[r2SCAN+rVV10] MnPt3Se8 (space group R-3m), calculated at 300 K: lattice thermal conductivity within one 100 nm grain (a) = 14 W/(m K), lattice thermal conductivity within one 100 nm grain (b) = 14 W/(m K), lattice thermal conductivity within one 100 nm grain (c) = 0.93 W/(m K)